## PbGe7SeTe7 (space group Cm, no. 8)
GGA-PBEsol results
unit-cell volume: 852.8 Å³
number of formula units Z: 2

## Sc2Ni2In (space group Cmmm, no. 65)
r²SCAN results
conventional cell volume (Z = 2): 173.7 Å³
volume per atom: 17.37 Å³

## BaBeTe2 (space group P3m1, no. 156)
GGA-PBE results
unit cell volume (4 atoms): 150.0 Å³

## ScIn7 (space group Fm-3m, no. 225)
r²SCAN results
unit cell volume: 788.2 Å³
number of formula units Z: 4

## Hg4SSeTe2 (space group I-42m, no. 121)
PET-OMat-S+D3(BJ) (machine-learned potential) results
volume of the conventional unit cell: 501.3 Å³
number of formula units Z: 2
volume per atom: 31.33 Å³

## Ge2OF2 (space group C2/m, no. 12)
r²SCAN+rVV10 results
unit cell volume (Z = 4): 315.8 Å³

## Ru2CoNi3 (space group P3m1)
GGA-PBEsol results
cell volume V (6 atoms): 69.78 Å³

## Hf2TaN4 (space group Fd-3m, no. 227)
r²SCAN results
cell volume: 712.3 Å³
number of formula units Z: 8

## Ag8Al8OS15 (space group C2, no. 5)
r²SCAN results
unit cell volume (64 atoms): 1323 Å³
volume per atom: 20.67 Å³

## BaFe2Si2 (space group I4/mmm, no. 139)
r²SCAN results
unit cell volume: 203.0 Å³
number of atoms in the cell: 10

## CaSrSn2O6 (space group P4/mmm, no. 123)
GGA-PBE results
volume of the unit cell: 136.7 Å³
number of formula units Z: 1

## Si2GeSn (space group Cm)
GGA-PBEsol results
unit-cell volume: 568.4 Å³
number of formula units Z: 6

## SrC2O2N2 (space group R3c)
r²SCAN results
unit cell volume (hexagonal axes): 1544 Å³
number of formula units Z: 18
volume per atom: 12.25 Å³

## TaSbV2O10 (space group Amm2, no. 38)
r²SCAN results
volume of the unit cell: 425.4 Å³
number of formula units Z: 2

## Np2Se3S (space group Pmma, no. 51)
r²SCAN+rVV10 results
cell volume V: 291.6 Å³
number of formula units Z: 2

## Cr3Sn (space group P6_3/mmc, no. 194)
r²SCAN results
unit cell volume: 112.9 Å³
number of formula units Z: 2

## Cs2CuHCl6 (space group C2/m, no. 12)
r²SCAN+rVV10 results
volume of the unit cell: 537.0 Å³
number of atoms in the cell: 20
volume per atom: 26.85 Å³

## Ta2GaCl6 (space group C2/m)
rev-vdW-DF2 results
unit cell volume: 415.9 Å³
number of formula units Z: 2
volume per atom: 23.10 Å³

## Hf3Se5Te (space group R3, no. 146)
PET-OMat-S+D3(BJ) (machine-learned potential) results
unit cell volume (hexagonal axes, Z = 3): 679.2 Å³
volume per atom: 25.16 Å³

## PbV2O7 (space group R-3)
r²SCAN+U results
unit cell volume (hexagonal axes): 529.5 Å³
number of formula units Z: 3
volume per atom: 17.65 Å³

## CeScCo4 (space group F-43m, no. 216)
GGA-PBE results
volume of the conventional unit cell (24 atoms): 339.6 Å³
volume per atom: 14.15 Å³

## Pt5Au (space group P4/mmm, no. 123)
vdW-DF-cx results
unit cell volume (6 atoms): 93.24 Å³

## MgHg5S6 (space group Cm, no. 8)
PET-OMat-S (machine-learned potential) results
cell volume (24 atoms): 631.4 Å³
volume per atom: 26.31 Å³

## Zr2Ga3Sb (space group Pmma)
r²SCAN results
conventional cell volume (12 atoms): 238.9 Å³

## ScY2N3 (space group Immm, no. 71)
LAK results
unit cell volume: 167.4 Å³
number of formula units Z: 2
volume per atom: 13.95 Å³

## Sn2SiN4 (space group Imma)
SOGGA results
volume of the conventional unit cell: 319.6 Å³
number of formula units Z: 4

## CdGaPTe (space group R3m)
optB88-vdW results
conventional cell volume (hexagonal axes, 12 atoms): 336.6 Å³

## ThOI2 (space group R3m, no. 160)
SevenNet-l3i5+D3(BJ) (machine-learned potential) results
unit cell volume (hexagonal axes): 339.3 Å³
number of atoms in the cell: 12
volume per atom: 28.28 Å³

## Mg2HgCdS4 (space group I-42m, no. 121)
r²SCAN+rVV10 results
unit cell volume: 381.3 Å³
number of formula units Z: 2
volume per atom: 23.83 Å³

## Cd2CoO4 (space group Fd-3m, no. 227)
r²SCAN+U results
volume of the unit cell: 708.4 Å³
number of atoms in the cell: 56
volume per atom: 12.65 Å³

## TaW2B4 (space group Immm, no. 71)
DFT-LDA results
volume of the unit cell: 133.3 Å³
number of atoms in the cell: 14

## K2CaZrS4 (space group P2/m)
GGA-PBEsol results
volume of the unit cell (8 atoms): 192.2 Å³
volume per atom: 24.03 Å³